Calculated properties

Hf<sub>2</sub>InO<sub>12</sub>Rb<sub>4</sub>SbZr (space group P3m1); r²SCAN; cell volume: 300.3 Å³; number of atoms in the cell: 21
AsBIn<sub>2</sub>Sb<sub>2</sub> (space group I-4m2); GGA-PBEsol; unit cell volume: 317.2 Å³; number of formula units Z: 2; volume per atom: 26.43 Å³
B<sub>7</sub>N<sub>5</sub>P<sub>2</sub> (space group I-4m2); r²SCAN; unit-cell volume: 206.9 Å³; number of atoms in the cell: 28; volume per atom: 7.390 Å³
BaN<sub>2</sub>Ti (space group I-42d); r²SCAN; conventional cell volume (16 atoms): 272.7 Å³; volume per atom: 17.04 Å³
BaMg<sub>2</sub>P<sub>4</sub>Sr<sub>3</sub> (space group Cm); PET-OMAD-S (machine-learned potential); unit cell volume: 542.2 Å³; number of formula units Z: 2
Cs<sub>2</sub>F<sub>5</sub>Mo (space group P4/mmm); PET-OMat-S (machine-learned potential) (remark: not the ground state); conventional cell volume: 197.1 Å³; number of atoms in the cell: 8
Ca2BiTaO6 (space group C2/m); GGA-PBEsol; conventional cell volume: 276.4 Å³; number of formula units Z: 2
MoPt<sub>8</sub>V (space group P4/m); SevenNet-0 (machine-learned potential); conventional cell volume (Z = 1): 153.9 Å³; volume per atom: 15.39 Å³
In<sub>6</sub>N<sub>2</sub>PSb<sub>3</sub> (space group Cm); vdW-DF-cx; unit cell volume (Z = 2): 646.5 Å³
CdNa<sub>2</sub>Sb<sub>2</sub>Sr (space group Pmc2<sub>1</sub>); r²SCAN; conventional cell volume: 355.0 Å³; number of atoms in the cell: 12
Ag<sub>5</sub>InSn<sub>2</sub> (space group Pmm2); PET-OMAD-S (machine-learned potential); unit cell volume: 154.5 Å³; number of formula units Z: 1; volume per atom: 19.31 Å³
Hg<sub>2</sub>Mg<sub>2</sub>S<sub>5</sub>Zn (space group Cm); r²SCAN; unit cell volume: 464.4 Å³; number of formula units Z: 2
Cs<sub>2</sub>HfNa<sub>2</sub>S<sub>4</sub> (space group C222); MACE-MPA-0 (machine-learned potential); cell volume V: 622.8 Å³; number of atoms in the cell: 18; volume per atom: 34.60 Å³
BeAl2S4 (space group Fd-3m); GGA-PBE; unit-cell volume: 933.0 Å³; number of formula units Z: 8
Al<sub>6</sub>Cu<sub>3</sub>Ir (space group P3m1); r²SCAN; volume of the unit cell: 149.2 Å³; number of formula units Z: 1
NaVO(AsO4) (space group P21/c); r2SCAN+U; unit cell volume (Z = 4): 377.3 Å³; volume per atom: 11.79 Å³